Simulation summary

| compound | symmetry | method | E$_{ZPE}$ (r2SCAN) [meV atom⁻¹] | r2SCAN vibrational entropy at 298 K [J/(mol K)] |
|---|---|---|---|---|
| Ag$_{2}$CdGeTe$_{2}$Se$_{2}$ | C2 | r2SCAN+rVV10, harmonic | 21.8 | 364.8 |